Calculated properties

| crystal | symmetry | theory | lowest zone-center optical phonon frequency (negative if imaginary) [1/cm] |
|---|---|---|---|
| In5NP4 | Imm2 | GFN1-xTB (tight binding) | 47.52 |